Calculated properties

| formula | space group | method | cell volume [Å³] | number of formula units Z |
|---|---|---|---|---|
| CuTiSc | P4/nmm, no. 129 | PET-OMAD-S (machine-learned potential) | 100.8 | 2 |